First-principles data

| crystal | symmetry | case | functional | calculated band gap [eV] |
|---|---|---|---|---|
| Al₂CN₂O₂ | P6₃/mmc, No. 194 | - | DD-RSH-CAM | 5.9 |
| YCu₅S₄ | P2/c, No. 13 | - | r2SCAN+rVV10 | 1.4 |
| ordered Rb₀.₅K₀.₅CO | Cmcm, No. 63 | +3% [010] uniaxial strain | DD-r2SCANH | 5.1 |
| ordered AgScS₁.₅Se₀.₅ | C2, No. 5 | biaxially strained by +1% in the (001) plane | mBEEF | 2.1 |
| ordered Cd₀.₅Hg₀.₂₅Zn₀.₂₅S | R3m, No. 160 | +3% [1-100] uniaxial strain | DSH+SOC | 1.9 |
| Mg₂Ru₂P | P4/mbm, No. 127 | - | PBEsol+DMFT | 0.0 |
| InV₄Se₈ | R-3m, No. 166 | - | HSE06 hybrid DFT | 0.1 |
| MgZn₂SSe₂ | Immm, No. 71 | - | r2SCAN meta-GGA | 0.5 |